DFT results

TASK run on Co3 Ni2 Ru3 (Immm, orthorhombic) (remark: another spin order may be lower) finished: net moment per formula unit = 9.09 μB
PBE run on Pr1 Rb1 Se2 (R-3m, rhombohedral) (remark: 4f moments left out) finished: total spin moment = 0.00 μB per formula unit
r²SCAN run on Al5 Cu5 Pr2 (Pmmm, orthorhombic) (remark: 4f moments left out) finished: magnetic moment per formula unit = 0.00 μB
r2SCAN+U run on KAg23Ni7AuF48 (P-1) (remark: the magnetic order is undecided) finished: magnetic moment = 5.00 μB/formula unit
PBE run on Cu1 Fe1 Mg1 Mo1 (P4mm, tetragonal) (remark: another spin order may be lower) finished: total magnetic moment = 2.35 μB/formula unit
r²SCAN run on Sc7 Tl3 (Immm, orthorhombic) (remark: the magnetic order is undecided) finished: net moment = 3.94 μB/formula unit
r²SCAN run on MoCo2Al (P4/mmm) (remark: doubtful: it relaxed to a cell whose proportions differ from the given one's by over 8%; other calculations of this phase find no net moment) finished: net magnetic moment = 3.01 μB per formula unit
AM05 run on Fe7Ge4 (P-6m2) finished: net magnetic moment = 12.82 μB per formula unit
r²SCAN run on Mn2FeGe (I-4m2) finished: total magnetic moment = 1.57 μB per formula unit
r²SCAN run on Eu2 H1 P1 (R-3m, rhombohedral) finished: total spin moment = 14.0 μB/formula unit
r2SCAN+rVV10 run on F5 Ga1 Mg1 (C2/c, monoclinic) finished: magnetic moment per formula unit = 0.00 μB
r2SCAN+rVV10 run on Ge2Te3 (P-31m) finished: net moment per formula unit = 0.00 μB
r²SCAN run on Li2PbO3 (lithium metaplumbate) (C2/c, monoclinic) finished: net moment per formula unit = 0.00 μB
r2SCAN+U run on Fe3 O20 P6 (C222_1, orthorhombic) (remark: the magnetic order is undecided) finished: total spin moment per formula unit = 6.00 μB
r2SCAN+rVV10 run on Br6 Po1 Ru1 (P-31c, trigonal) finished: net moment = 0.00 μB/formula unit
PBE run on Mg3NiO4 (Pm-3m) finished: total spin moment per formula unit = 0.00 μB
r²SCAN run on ScGeO2(BO3) (Cc) finished: total spin moment = 0.00 μB/formula unit
PBE run on K2LiOs2O6 (R-3) (remark: another spin order may be lower) finished: total magnetic moment per formula unit = 1.00 μB
PBEsol run on Cu1 O6 Si2 Zn1 (Cm, monoclinic) (remark: another spin order may be lower) finished: magnetic moment per formula unit = 1.0 μB
r2SCAN+rVV10 run on ScS2 (P2/c) finished: magnetic moment = 0.00 μB/formula unit
r2SCAN+rVV10 run on Ge2 In2 Te5 (P-3m1, trigonal) finished: net magnetisation per formula unit = 0.00 Bohr magnetons
r²SCAN run on Ba1 Ca1 Co1 N2 (C2/m, monoclinic) finished: net magnetic moment = 0.00 μB per formula unit
r2SCAN+U run on Gd7 Mo6 O30 Sc1 (R-3, rhombohedral) (remark: the magnetic order is undecided) finished: total magnetic moment per formula unit = 49.00 μB
LDA run on Sn2 Ta1 (Fddd, orthorhombic) finished: net magnetic moment = 0.00 μB per formula unit
r²SCAN run on SrRh2Be4P2 (P4/mmm) finished: magnetic moment = 0.00 μB per formula unit
PBE run on C15 LaNi2 (Fd-3m, cubic) finished: magnetic moment per formula unit = 0.00 μB
r²SCAN run on Ag3 Al1 Mg1 (P2_1/c, monoclinic) finished: magnetic moment = 0.00 μB/formula unit
r²SCAN run on Al1 As4 Ga1 Ge1 Zn1 (I-4, tetragonal) finished: total magnetic moment = 0.00 μB/formula unit
r²SCAN run on Eu1 F6 Ga1 Li1 (P-31c, trigonal) finished: total magnetic moment = 7.00 μB per formula unit
r2SCAN+rVV10 run on O5 Ti1 W1 (P4_2/mnm, tetragonal) finished: total spin moment per formula unit = 0.00 μB
r2SCAN+U+rVV10 run on Cl8 Cr1 Rb5 (Cmmm, orthorhombic) finished: net magnetic moment = 3.00 μB/formula unit
r²SCAN run on A15 Cr3Ge finished: net magnetic moment = 0.00 μB/formula unit